According to GGA-PBEsol, the (001) surface of HfZrAlSi [Amm2] has a surface energy of 2.10 J/m². At the r²SCAN level, the (1 0 0) facet of In11Ni6Pr5 [Cmmm, no. 65] (top layer 3 In, then In) shows a surface energy of 0.93 J/m². At the r²SCAN level, the (131) surface of Sr3LuScO6 [C2] shows a surface energy of 0.57 J/m². At the r²SCAN level, the (3 1 1) facet of PrPt2 [Fd-3m, no. 227] shows a surface energy of 1.49 J/m². At the r²SCAN level, the (10-12) facet of Ba3GaN3 [P63/m, no. 176] shows a surface energy of 0.48 J/m². At the r²SCAN level, the (110) surface of Co3NiAlSi3 [P1] (no spin) shows a surface energy of 2.12 J/m². At the r²SCAN level, the (0 2 3) facet of N4Ti2Zr [Cmcm, no. 63] shows a surface energy of 1.68 J/m². According to r²SCAN, the (1 3 0) facet of Co3Ni2Y [Cmmm, no. 65] has a surface energy of 1.97 J/m². At the r²SCAN level, the (1 0 0) facet of BaIn2O4 [P21/c, no. 14] (top layer O, then BaIn) shows a surface energy of 1.27 J/m². According to r²SCAN, the (1 0 0) facet of Cu3In3O8 [C2/m, no. 12] has a surface energy of 1.06 J/m². According to r²SCAN, the (30-32) facet of InMg2 [P-62m, no. 189] has a surface energy of 0.64 J/m². At the r²SCAN level, the (10-2) surface of Ca4GaNbO8 [P21/c] (ending in Ca over O) shows a surface energy of 1.07 J/m². According to r2SCAN+rVV10, the (1 5 0) facet of Bi2OSr3 [Cmcm, no. 63] (top layer O, then Bi) has a surface energy of 0.61 J/m². According to r²SCAN, the (0 0 1) facet of CuSScSrTe2 [Cmcm, no. 63] (top layer half a plane of SrCuS, then Te) has a surface energy of 0.47 J/m². According to r2SCAN+rVV10, the (2 1 1) facet of Ir5Sc3Si2 [P4/mbm, no. 127] has a surface energy of 2.36 J/m². According to r2SCAN+rVV10, the (0001) surface of Ni3AlTe2 [P63/mmc] (no spin) has a surface energy of 0.23 J/m².